Computed values

- hexagonal EuH₃Ni₂Pt₃ in P6mm: r²SCAN unit cell volume (Z = 1) 109.7 Å³, volume per atom 12.19 Å³
- monoclinic Au₂Ga₄Pd in C2/m: r²SCAN unit cell volume 247.7 Å³, number of atoms in the cell 14
- rhombohedral FeMnO₆SbSr in R3: GGA-PBE volume of the unit cell (hexagonal axes, 30 atoms) 363.7 Å³
- trigonal Pt₂S₃Se₃Ti in P3m1: r²SCAN+D3(BJ) cell volume V 185.1 Å³, number of atoms in the cell 9
- Cs3InH6 in C2/m: r²SCAN cell volume 437.8 Å³, number of atoms in the cell 20
- orthorhombic AlAs₂Na₃ in Ibam: GGA-PBEsol unit cell volume (24 atoms) 574.7 Å³
- Hf5S2Se4Te4 in P3m1: r²SCAN+D3(BJ) unit cell volume 398.8 Å³, number of formula units Z 1
- rhombohedral GeSn₃Te₄ in R3m: r²SCAN+rVV10 volume of the conventional unit cell (hexagonal axes) 748.3 Å³, number of formula units Z 3, volume per atom 31.18 Å³
- orthorhombic IrSiY in Pnma: r²SCAN unit cell volume (Z = 4) 214.9 Å³
- tetragonal AuLa₃ in P4/mmm: r²SCAN+D4 cell volume 124.0 Å³, number of atoms in the cell 4
- β-tin germanium: PET-OMat-S (machine-learned potential) conventional cell volume 77.38 Å³, number of atoms in the cell 4
- La4Au3Ge in Pmm2: MACE-MPA-0 (machine-learned potential) volume of the conventional unit cell 224.9 Å³, number of formula units Z 1